With r2SCAN (on a learned potential's structures, which DFT didn't relax again where its forces were small, with any size correction from that potential's own relaxations), we obtain for AlCaGaSi in P-3m1 (ion: Ga, by: vacancy, directions: 1) (remark: here with no correction for the supercell's size) a Ga vacancy migration barrier along the lowest-energy path of 0.38 eV.